First-principles data

Q: What does r2SCAN give for KLiS (potassium lithium sulfide) (No. 194)?
A: The bulk modulus B is 30 GPa.

Task: estimate the r2SCAN+rVV10 result for Pa-3 PdSb2 (110) on Imma MgB7 (011) (remark: this method failed a lab check: work of separation).
Answer: work of interfacial separation 2.21 J m⁻²

Task: estimate the r2SCAN result for Ba7Ir(BO3)6 (R-3).
Answer: vibrational contribution to the free energy at 50 K 83 meV/atom, vibrational contribution to the free energy at 100 K 80 meV/atom, vibrational contribution to the free energy at 200 K 69 meV/atom, vibrational contribution to the free energy at 298 K 50 meV/atom, vibrational contribution to the free energy at 600 K -41 meV/atom and vibrational contribution to the free energy at 1000 K -213 meV/atom

Q: What does GW (G0W0 from HSE06) give for Mg2C (Fm-3m)?
A: The calculated E_gap is 1.69 eV.

Q: What does r2SCAN+rVV10 give for Cs2Pu2HfSe6 (cesium plutonium hafnium selenide) (No. 12)?
A: The mh* along a is 0.30 m_0, the b-axis hole mass mh,b is 0.99 m_0 and the mh* (⊥ ab plane) is 41 m_0.

Q: What does r2SCAN+rVV10 give for Ag2AlCl6 (C2/c)?
A: The density of states at the Fermi energy is 0.34 per eV per atom.

Task: estimate the r2SCAN result for AlGeTe3 (P-31m).
Answer: ρ 5.11 g/cm^3, formation energy with respect to competing phases 5 meV/atom and atomisation energy per atom 3.16 eV per atom

Q: What does r2SCAN+rVV10 give for Re (0001)/Zr-terminated ZrB2 (0001)?
A: The work of separation (WoS) is 4.91 J m⁻², the work of adhesion Wad (at most 2γ_metal) is 4.91 J m⁻², the contact angle is 58 ° and the film–substrate separation is 2.50 angstrom.

Q: What does r2SCAN give for the 121Sb Mössbauer effect in Y6Mg23Sb (yttrium magnesium antimonide) (No. 225)?
A: The chemical isomer shift of antimony with respect to InSb is 1.17 mm/s and the nuclear quadrupole coupling constant of antimony is 0.00 mm/s.

Task: estimate the r2SCAN+rVV10 result for PdAl2Cl8 (palladium aluminum chloride) (No. 14).
Answer: energy above the hull (EAH) 48 meV/atom, atomisation energy per atom 3.54 eV per atom and ρ 2.51 g/cm^3
In the lab, it shows a density of 2.35 g/cm³ (single crystal, measured density).

Task: estimate the r2SCAN result for BaRhSn2Ge (barium rhodium tin germanide) (No. 107).
Answer: imaginary part of the interband dielectric function at 0.5 eV 44, imaginary part of the interband dielectric function at 0.75 eV 50, imaginary part of the interband dielectric function at 1 eV 39, imaginary part of the interband dielectric function at 1.25 eV 36, imaginary part of the interband dielectric function at 1.5 eV 21 and imaginary part of the interband dielectric function at 2 eV 15

Q: What does r2SCAN give for intermetallic Cr2CoIr9 (No. 123)?
A: The density of states at the Fermi energy is 0.87 per eV per atom.

Q: What does r2SCAN give for beryllium hopping between interstitial positions in zinc-blende ZnSe (doubly positive)?
A: The 3D migration barrier is 1.04 eV.

Task: estimate the HSE06 result for intermetallic MgHfNi4 (No. 216).
Answer: electronic DOS in a window of about ±0.2 eV centered on the Fermi energy 0.501 states/eV per atom

Task: estimate the r2SCAN result for MgNi2P (Pnma).
Answer: ωp 2.53 eV, square root of the mean-square Fermi velocity 2.98 ×10⁵ m/s, interconnect figure of merit ρλ 25.0 ×10⁻¹⁶ Ω m², lowest Drude plasma frequency 1.78 eV, largest principal plasma frequency 2.97 eV and product of bulk resistivity and mean free path (ρ0λ) along the optimal axis 20.0 ×10⁻¹⁶ Ω m²

Q: What does r2SCAN give for intermetallic Ba6PtAu (No. 163)?
A: The largest local moment is 0.02 μB, the saturation magnetisation μ_0M_s is 0.01 T and the absolute spin polarisation at the Fermi level is 2 %.

Q: What does B3LYP give for FeI2 (P-3m1) (remark: it relaxed far from the starting structure)?
A: The Fe spin moment is 3.62 μB.
When FeI2 (P-3m1) is measured, the ordered moment is 3.7 μB (CdI2 type, for Fe).

Q: What does r2SCAN+rVV10 give for InPTe4 (No. 112)?
A: The electron DOS mass mde is 0.50 m_0, the effective density of states in the conduction band at 300 K is 9e+18 per cm³, the CB1–CB2 separation is 1.35 eV, the effective mass of holes is 1.3 m_0, the mh* (DOS) is 2.8 m_0 and the NV (300 K) is 1.2e+20 per cm³.

Task: estimate the HSE06 result for Fe on Al's site in amorphous AlN (remark: this method missed its lab check in oxides; a learned potential made the glass).
Answer: σ[ε_vert(+1→0) − E_VBM] over sites 0.38 eV, σ[ε_vert(0→-1) − E_VBM] over sites 0.71 eV, σ[ε_vert(-1→0) − E_VBM] over sites 0.57 eV and σ[ε_vert(-2→-1) − E_VBM] over sites 0.43 eV

Task: estimate the r2SCAN+rVV10 result for ML h-BN supported on TiSe2.
Answer: ideal work of separation (unrelaxed) 0.265 J m⁻², vertical separation dz at the interface 3.435 angstrom, contact work function 5.481 eV and vacuum level shift on adding the 2D layer -0.166 eV

Task: estimate the r2SCAN+U result for LiFe2AlRh2O8 (No. 96).
Answer: largest local moment 3.75 μB, saturation magnetisation μ_0M_s 0.00 T and min(E_non-FM) − EFM -18 meV per magnetic atom

Task: estimate the r2SCAN with independent particles and HSE06's gap, at 589 nm result for YAlCO (R-3m).
Answer: optical birefringence at λ = 589 nm (provided ħω is below the direct bandgap) 0.174 and refractive index n at 589 nm (below the direct band gap) 2.89

Task: estimate the r2SCAN+rVV10 result for neutral Vac_{La} in La2IrSi3 (lanthanum iridium silicide) (No. 191).
Answer: change in net magnetic moment per vacancy 0.00 μB

Task: estimate the HSE06 result for As_{P} in BaThP2O8 (No. 15) (1 of 8 replaced).
Answer: a 12.74 angstrom, b-axis lattice constant 5.475 angstrom, unit cell dimension c 9.686 angstrom, average distance from the dopant site to its 4 nearest neighbors 1.681 angstrom and volume change per atom 1.049 %

Q: What does r2SCAN give for Ba2CaWN4 (barium calcium tungsten nitride) (No. 70)?
A: The energy above the hull (EAH) is 12 meV/atom, the atomisation energy per atom is 5.36 eV per atom, the ρ is 6.30 g/cm^3 and the formation enthalpy with spin-orbit coupling is -1.194 eV per atom.

Task: estimate the r2SCAN result for intermetallic Y8Rh3Pt2 (No. 65).
Answer: imaginary part of the interband dielectric function at 3 eV 8.0 and imaginary part of the interband dielectric function at 5 eV 8.9

Q: What does r2SCAN+rVV10 give for Po2Se3 (No. 12)?
A: The average Po Bader charge is 0.81 e and the average Se Bader charge is -0.54 e.

Task: estimate the r2SCAN with HSE06 band edges result for N_{Sb} in IrSb2 (iridium antimonide) (No. 14) (4e site (0.16, 0.64, 0.32)) (remark: further charges may be stable).
Answer: 0–0 transition energy for electron capture starting from charge state +1 0.55 eV, reorganization energy for electron capture by the q = +1 defect 0.26 eV, ⟨ħω⟩ (e⁻ capture, initial q = +1) 41 meV, lower bound on the Huang–Rhys factor S for electron capture in charge state +1 6.3 and classical electron capture barrier ΔEb (initial charge +1) 0.08 eV

Q: What does r2SCAN+rVV10 give for Pnma Nb2C (011) on I-42d CdGeAs2 (100)?
A: The minimum interfacial distance is 2.50 angstrom and the dipole-induced potential shift at the interface is -0.29 eV.

Task: estimate the r2SCAN+rVV10 result for BaPb2(CO3)2F2 (R-3m).
Answer: heat of formation -2.18 eV per atom

Task: estimate the r2SCAN result for Hf4CTe5 (C2/m).
Answer: CIELAB lightness L* 67, color coordinate a* -2, CIE b* 2 and C*ab 3

Q: What does r2SCAN give for intermetallic BaPt4 (No. 166)?
A: The total magnetic moment per atom is 0.00 μ_B/atom.